First-principles data

HSE run on ordered CaS₀.₅Te₀.₅ (P4/mmm) finished: calculated band gap = 2.66 eV